Computed values

ZnMo2O4 (space group Fd-3m) by GW (G0W0@r2SCAN) => theoretical lowest direct bandgap 1.99 eV, theoretical band gap in the presence of spin-orbit coupling 1.99 eV, spectral weight of the quasiparticle peak at the VBM 0.72, quasiparticle weight at the conduction band minimum 0.73
Nd3N2SeBr (space group Pnma) by HSE06 hybrid DFT (remark: 4f levels left out) => theoretical lowest direct bandgap 1.91 eV, theoretical band gap in the presence of spin-orbit coupling 1.91 eV
Cs4InCl5 (space group I4) by HSE06 hybrid DFT => theoretical lowest direct bandgap 4.43 eV, theoretical band gap in the presence of spin-orbit coupling 4.35 eV
K4AtBr3 (space group Cmmm) by HSE06 hybrid DFT => theoretical lowest direct bandgap 4.44 eV, theoretical band gap in the presence of spin-orbit coupling 3.75 eV, theoretical minimum direct band gap with spin-orbit coupling 3.75 eV
PON (space group Cc) by HSE06 hybrid DFT => theoretical lowest direct bandgap 7.28 eV, theoretical band gap in the presence of spin-orbit coupling 6.71 eV
C12H16Cl3N8Ru (space group C2/c) by HSE06 hybrid DFT => theoretical lowest direct bandgap 2.06 eV
Rb2CaPaS4 (space group P2/m) by HSE06 hybrid DFT => theoretical lowest direct bandgap 2.04 eV
Ba2Bi2O5 (space group P21/c) by HSE06 hybrid DFT => theoretical lowest direct bandgap 3.00 eV, theoretical band gap in the presence of spin-orbit coupling 2.81 eV, theoretical minimum direct band gap with spin-orbit coupling 2.87 eV
NiSn2F6 (space group C2/c) by HSE06 hybrid DFT => theoretical lowest direct bandgap 4.41 eV, theoretical band gap in the presence of spin-orbit coupling 4.31 eV
ordered PbSe0.25S0.75 (space group Cmmm) by HSE06 hybrid DFT => theoretical lowest direct bandgap 0.71 eV, theoretical band gap in the presence of spin-orbit coupling 0.19 eV, theoretical minimum direct band gap with spin-orbit coupling 0.19 eV
Ba2MgF6 (space group P21/c) by HSE06 hybrid DFT => theoretical lowest direct bandgap 9.19 eV, theoretical band gap in the presence of spin-orbit coupling 9.09 eV
ThMo6S8 (space group R-3) by HSE06 hybrid DFT => theoretical lowest direct bandgap 1.59 eV, theoretical band gap in the presence of spin-orbit coupling 1.39 eV
C11H19NO (space group P-1) by HSE06 hybrid DFT => theoretical lowest direct bandgap 4.09 eV, theoretical band gap in the presence of spin-orbit coupling 3.99 eV
RbMgPuCl6 (space group P-31c) by r2SCAN+rVV10 => theoretical lowest direct bandgap 1.10 eV, theoretical band gap in the presence of spin-orbit coupling 0.96 eV
CaB2S4 (space group P21/c) by HSE06 hybrid DFT => theoretical lowest direct bandgap 3.88 eV, theoretical band gap in the presence of spin-orbit coupling 3.88 eV
Y2SiO4(CO3) (space group P-1) by HSE06 hybrid DFT => theoretical lowest direct bandgap 6.93 eV, theoretical band gap in the presence of spin-orbit coupling 6.88 eV
Ni7Al2O10 (space group P-1) by r2SCAN+U => theoretical lowest direct bandgap 3.53 eV
MgPo (space group Fm-3m) by HSE06 hybrid DFT => theoretical lowest direct bandgap 1.20 eV
xenotime-type ScPO4 by HSE06 hybrid DFT => theoretical lowest direct bandgap 6.99 eV
Ti2Sn3O10 (space group Cmm2) by HSE06 hybrid DFT => theoretical lowest direct bandgap 3.65 eV, calculated density 5.98 g/cm³, E_hull (compound itself excluded from the hull) 39 meV per atom
Na2LiMgH5 (space group Cmc21) by HSE06 hybrid DFT => theoretical lowest direct bandgap 3.79 eV, theoretical band gap in the presence of spin-orbit coupling 3.75 eV
Ba3P2O2S6 (space group P-3m1) by GW (G0W0@r2SCAN) => theoretical lowest direct bandgap 3.99 eV, spectral weight of the quasiparticle peak at the VBM 0.79, quasiparticle weight at the conduction band minimum 0.82, theoretical band gap in the presence of spin-orbit coupling 3.99 eV, theoretical minimum direct band gap with spin-orbit coupling 3.99 eV
Mg2ZnTe2S (space group Cmc21) by HSE06 hybrid DFT => theoretical lowest direct bandgap 3.15 eV, calculated density 3.94 g/cm³, E_hull (compound itself excluded from the hull) 68 meV per atom
Rb3LaPm2O6 (space group C2/m) by HSE06 hybrid DFT (remark: 4f levels left out) => theoretical lowest direct bandgap 4.91 eV
YbCdP2O7 (space group P-1) by HSE06 hybrid DFT => theoretical lowest direct bandgap 1.06 eV
ZrSe3 (space group P21/m) by HSE06 hybrid DFT => theoretical lowest direct bandgap 1.36 eV
Sr2BiInO6 (space group P21/c) by HSE06 hybrid DFT => theoretical lowest direct bandgap 2.20 eV, theoretical band gap in the presence of spin-orbit coupling 2.21 eV
Ba2WN3 (space group P-1) by HSE06 hybrid DFT => theoretical lowest direct bandgap 1.32 eV, theoretical band gap in the presence of spin-orbit coupling 1.29 eV, theoretical minimum direct band gap with spin-orbit coupling 1.33 eV
Rb2LiGa3F12 (space group R-3m) by r2SCAN meta-GGA => theoretical lowest direct bandgap 6.54 eV
La3CuSnS7 (space group P63) by GW (G0W0@r2SCAN) => theoretical lowest direct bandgap 2.97 eV, spectral weight of the quasiparticle peak at the VBM 0.73, quasiparticle weight at the conduction band minimum 0.78, theoretical band gap in the presence of spin-orbit coupling 2.96 eV, theoretical minimum direct band gap with spin-orbit coupling 2.96 eV
CsCrSnF6 (space group Cm) by HSE06 hybrid DFT => theoretical lowest direct bandgap 5.02 eV, theoretical band gap in the presence of spin-orbit coupling 4.94 eV
Sr2As (space group P21/c) by r2SCAN+rVV10 => theoretical lowest direct bandgap 0.49 eV